Calculated properties

crystal; symmetry; case; functional; remark; surface energy [J/m2]
Al19Mn7; #164; (10-11)-oriented surface; r²SCAN; -; 1.53
CrMo3Nb4; #123; (110)-oriented surface, 4.5 Å slab; r²SCAN; doubtful: it includes the strain energy of another functional's geometry; 2.60
HgCsBr3; #152; (0001)-oriented surface; r2SCAN+rVV10; -; 0.23
Sc5SbTe4; #87; (110)-oriented surface; r2SCAN+rVV10; -; 0.71
cubic Laves phase Au2Na; -; (100)-oriented surface, top layer a half layer of Na, then 2 Au; r²SCAN; -; 0.77
BiBaBS4; #12; (100)-oriented surface, top layer S, then Bi; r²SCAN; -; 0.14
CrVGeC; #164; (01-12)-oriented surface, spin polarisation off; GGA-PBEsol; -; 2.11
Sn3Se4; #55; (100)-oriented surface; r²SCAN; -; 0.10
chalcopyrite In0.5Ga0.5As; -; (211)-oriented surface; r2SCAN+rVV10; -; 0.90
Hf5ScN6; #12; (10-1)-oriented surface; r²SCAN; -; 1.67
NbLa2O5; #87; (321)-oriented surface, top layer O, then O and LaNbO; r²SCAN; -; 0.74
ordered Cd0.5Zn0.5I2; #110; (112)-oriented surface; r2SCAN+rVV10; -; 0.20
AlB2-type HfB2; #191; (10-10)-oriented surface, top layer a half layer of Hf, then B; r²SCAN; -; 3.95
Al4Gd4O11; #6; (021)-oriented surface; r²SCAN; -; 1.58
AgLa3SiS7; #173; (11-20)-oriented surface, top layer La, then S, La and 2 S; r²SCAN; -; 0.82
Sn2P2Se6; #14; (001)-oriented surface, top layer Se, then Sn; r2SCAN+rVV10; -; 0.29